Simulation summary

Q: What does r2SCAN+rVV10 give for a-Al0.55B0.25Si0.2Ox (remark: a learned potential made the glass)?
A: The mass per unit volume is 2.616 g/cm3, the Young modulus is 87.495 GPa, the average number of nearest neighbors per cation is 4.055, the mean bond length is 1.685 Å and the formation energy is -2.962 eV atom⁻¹.

Task: estimate the r2SCAN with HSE06 band edges result for the interface between crystalline Al and a-HfSiO4, interfacial oxygen 4.5 nm⁻² (remark: a learned potential made the glass; doubtful).
Answer: barrier height ΦBp 5.095 eV

Task: estimate the DFT-r2SCAN result for the 99Ru Mössbauer spectrum of cubic Ru1 Se1 Te1 (space group P213).
Answer: Ru isomer shift relative to Ru metal -0.60 mm/s, Ru quadrupole interaction eQV_zz -0.40 mm/s, zz component of the Ru electric-field-gradient tensor in its principal axis system -5.14 ×10²¹ V/m² and asymmetry parameter of the electric field gradient at Ru 0.00

Task: estimate the DFT-r2SCAN result for tetragonal ordered Mg4In2.5Ga0.5 (space group I-4).
Answer: zz component of the Ga electric-field-gradient tensor in its principal axis system 9.20 ×10²¹ V/m², asymmetry parameter of the electric field gradient at Ga 0.00, Ga quadrupolar coupling constant CQ (absolute value) 38.0 MHz and highest NQR transition frequency for Ga 19.0 MHz

Task: estimate the DFT-r2SCAN result for SrWN3 (space group C2/m) (at 300 K).
Answer: cutoff frequency for 50% of the phonon heat transport 60 cm^-1 and cutoff frequency for 90% of the phonon heat transport 152 cm^-1

Task: estimate the DFT-r2SCAN result for orthorhombic Li3NbO4 (lithium niobium oxide) (space group Pmn21).
Answer: electronic part of the relative permittivity (εel) 3.07, vibrational part of the static dielectric constant 3.47, refractive index 1.75, optical anisotropy Δn 0.061, sub-gap reflectivity R 0.075 and electronic contribution to the polarizability 8.70 Å³ per formula unit

Task: estimate the DFT-r2SCAN result for Ca2Pt4GaSn3 (space group P-4m2).
Answer: N(EF) 0.46 per eV per atom

Task: estimate the DFT-r2SCAN result for tetragonal Ba4 C2 Cu1 Na1 O10 (space group I-42m).
Answer: per-axis rms displacement of Na atoms from equilibrium at 298 K 0.091 Å, per-axis rms displacement of Ba atoms from equilibrium at 298 K 0.089 Å, per-axis rms displacement of Cu atoms from equilibrium at 298 K 0.071 Å, per-axis rms displacement of C atoms from equilibrium at 298 K 0.097 Å and per-axis rms displacement of O atoms from equilibrium at 298 K 0.135 Å

Q: What does r2SCAN+rVV10 give for pyrite-type PtBi2?
A: The N(EF) is 0.27 per eV per atom.

Task: estimate the r2SCAN+rVV10 result for tetragonal Bi1 F1 O2 Zn1 (space group P4mm) (at 300 kelvin).
Answer: median group speed of heat-carrying modes in the direction of poorest heat conduction 1.6 km s⁻¹ and median lifetime of phonons carrying heat along the worst-conducting direction 33 ps

Task: estimate the DFT-r2SCAN result for NiAuSe2 (space group R-3m).
Answer: bare conduction-electron plasma energy Ep 2.76 eV, minimum Drude plasma frequency over polarization directions 1.16 eV, energy of the lowest plasmon mode 18.25 eV, solar energy absorption of an opaque layer 58 %, visible light transmittance of a 10 nm film 37 % and bandwidth of hyperbolic dispersion 0.33 eV

Q: What does r2SCAN+rVV10 give for monoclinic Tl3Ca2CeSe6 (thallium calcium cerium selenide) (space group C2/m)?
A: The zz component of the Ca electric-field-gradient tensor in its principal axis system is 0.63 ×10²¹ V/m², the asymmetry parameter of the electric field gradient at Ca is 0.24, the Ca quadrupolar coupling constant CQ (absolute value) is 0.617 MHz and the highest NQR transition frequency for Ca is 0.131 MHz.

Task: estimate the r2SCAN + SOC result for trigonal CaMg2As2 (calcium magnesium arsenide) (space group P-3m1).
Answer: intrinsic carrier concentration at 900 K 4.5e+15 cm^-3

Task: estimate the DFT-HSE06 result for the (100) facet of monoclinic CuNiCr2O8 (copper nickel chromium oxide) (space group C2/m) (top layer O, then O and Cr, from the bulk band edges).
Answer: surface ionization potential (IP) 8.80 eV

Q: What does r2SCAN+rVV10 give for trigonal Ni2AlGe2 (nickel aluminum germanide) (space group P3m1)?
A: The upshift of the highest-wavenumber Raman line at 1% compressive linear strain is 21.3 cm^-1.

Q: What does r2SCAN+rVV10 with HSE06 band edges give for a selenium vacancy (V_Se) in trigonal ordered Cd0.5Zn0.5Se (space group P3m1) (Wyckoff position 1b at (1/3, 2/3, 0.85), growth conditions that minimize the defect formation energy) (remark: further charges may be stable)?
A: The formation energy ΔEf with the Fermi level at the center of the bandgap is 0.60 eV.

Task: estimate the DFT-r2SCAN result for tetragonal Ca2RuPt3Si4 (calcium ruthenium platinum silicide) (space group P-4m2).
Answer: reflectivity for light of wavelength 450 nm 52 %, reflectivity for light of wavelength 550 nm 59 %, reflectivity for light of wavelength 633 nm 58 % and reflectivity for light of wavelength 650 nm 58 %

Q: What does r2SCAN+rVV10 give for monoclinic PtCrSe4 (platinum chromium selenide) (space group C2/m)?
A: The Cr-projected spin moment magnitude from a calculation with spin-orbit coupling is 2.78 μB.

Task: estimate the r2SCAN+U result for monoclinic Ca2V3O8 (calcium vanadium oxide) (space group C2/m).
Answer: calculated direct gap Eg^dir 1.19 eV

Task: estimate the DFT-r2SCAN result for Ge2TeS (space group P21/m) (at 300 K).
Answer: median mean free path (MFP) of heat-conducting phonons 4.1 nm, median group velocity of heat-carrying phonons 1.5 km s⁻¹ and median τ of heat-carrying phonons 2.9 ps

Q: What does DFT-r2SCAN give for the (010) facet of monoclinic BaIr2Si9 (barium iridium silicide) (space group C2/c) (top layer a half-occupied layer of Si, then Ba)?
A: The outward relaxation of surface Si atoms relative to the slab center is 0.04 Å.

Q: What does B3LYP give for 1T-ZrS2 (space group P-3m1) (on the r2SCAN+rVV10 structure) (remark: it relaxed far from the starting structure)?
A: The calculated direct gap Eg^dir is 2.75 eV.

Task: estimate the MACE-MPA-0 (machine-learned potential) result for trigonal La1 O6 P1 Zr1 (space group P312).
Answer: lowest zone-center optical phonon frequency (negative if imaginary) 71.07 cm^-1

Q: What does DFT-r2SCAN give for D019 Ti3Al (at 600 kelvin) (remark: metallic, and in good metals electrons carry most of the heat; by r2SCAN, their part is 14 W/(m K) at 300 K; the lattice part leaves out scattering by electrons, so may be too high)?
A: The κL,a is 7.0 W/m·K, the b-axis lattice thermal conductivity is 7.0 W/m·K and the LTC along the c-axis is 12 W/m·K.